DFT results

crystal & symmetry & functional & remark & result \\
\hline
half-Heusler PdMgSb & #216 & r2SCAN & - & unit cell volume (Z = 4) 249.4 Å³ \\
monoclinic LuY3Si4 & #8 & PET-OMat-S (machine-learned potential) & - & conventional cell volume 683.5 Å³; number of atoms in the cell 32; volume per atom 21.36 Å³ \\
ZnAl2O4 spinel & Fd-3m & LAK & - & volume of the unit cell 536.5 Å³; number of formula units Z 8 \\
triclinic Rb4B4Se5S7 & #1 & PBEsol & - & cell volume 482.8 Å³; number of atoms in the cell 20 \\
tetragonal AlCa2LiSe4 & #82 & HSE06 & - & unit cell volume (16 atoms) 461.9 Å³ \\
tetragonal Ru4Nb3Ta & #123 & PET-OMAD-S (machine-learned potential) & - & unit-cell volume 124.2 Å³; number of formula units Z 1 \\
BaAgPdZn2 & F222 & HISS & - & cell volume V (Z = 4) 455.8 Å³ \\
BaLiSeF & P4/nmm & r²SCAN-L & - & unit cell volume (8 atoms) 170.5 Å³ \\
rhombohedral Ti2ScLiO6 & #146 & PBEsol & - & cell volume (hexagonal axes, 30 atoms) 309.8 Å³; volume per atom 10.33 Å³ \\
rhombohedral Ni12Cr5Tm2 & #166 & PBE & - & unit-cell volume (hexagonal axes, Z = 3) 718.8 Å³ \\
monoclinic TiZrSe4 & #10 & rev-vdW-DF2 & - & unit cell volume 139.5 Å³; number of atoms in the cell 6 \\
trigonal Re2W2ScC4 & #164 & r2SCAN & - & cell volume (Z = 1) 99.18 Å³; volume per atom 11.02 Å³ \\
hexagonal Au5AgMg3 & #193 & r2SCAN & - & volume of the unit cell 315.0 Å³; number of atoms in the cell 18 \\
Li2NiGe & F-43m & PBEsol & - & unit cell volume (Z = 4) 190.1 Å³; volume per atom 11.88 Å³ \\
SrPbTi2O6 & Pmm2 & SevenNet-0 (machine-learned potential) & doubtful: it relaxed to a cell whose proportions differ from the given one's by over 8% & cell volume (Z = 1) 140.4 Å³ \\
Rb2UOS3 & Immm & r²SCAN+rVV10 & - & unit cell volume 373.9 Å³; number of formula units Z 2 \\